Computed values

Within SCAN+rVV10, CdGa2Se4 in P-42m is found to have a unit cell volume (Z = 1) of 178.4 Å³. Within PET-OMat-S (machine-learned potential), Zn2Cd2S2SeTe in C2 is found to have a unit cell volume of 418.5 Å³, a number of formula units Z of 2 and a volume per atom of 26.15 Å³. Within vdW-DF2, FeS (ferrous sulfide) in P63/mmc is found to have a unit cell volume (4 atoms) of 54.77 Å³ and a volume per atom of 13.69 Å³. Within DFT-r2SCAN, potassium lithium niobium oxide (KLi5Nb6O12) in P-6m2 is found to have a unit cell volume (Z = 2) of 481.0 Å³. Within DFT-PBEsol, hawleyite (cadmium(II) sulfide) is found to have a unit cell volume of 197.5 Å³ and a number of atoms in the cell of 8. CaMgGe2 in P21/c was studied in DFT-r2SCAN, where its unit cell volume (Z = 4) equals 355.5 Å³. CdZn3SeTe3 in Pmm2 was studied in r2SCAN+rVV10, where its unit cell volume equals 225.1 Å³ and its number of atoms in the cell equals 8. Within TM, magnesium zinc oxide (Mg2ZnO3) in I4/mmm is found to have a unit cell volume of 114.0 Å³ and a number of formula units Z of 2. H8N2ClF in F-43m was studied in DFT-PBEsol, where its unit cell volume equals 360.2 Å³ and its number of atoms in the cell equals 48. Si5Ge4Sn in Imm2 was studied in DFT-PBEsol, where its unit cell volume equals 446.6 Å³ and its number of formula units Z equals 2. lithium phosphide (Li3P2) in Immm was studied in DFT-r2SCAN, where its unit cell volume (Z = 2) equals 152.2 Å³. sodium aluminum sulfide (NaAlS2) in P-4m2 was studied in r2SCAN+D3(BJ), where its unit cell volume (4 atoms) equals 89.78 Å³.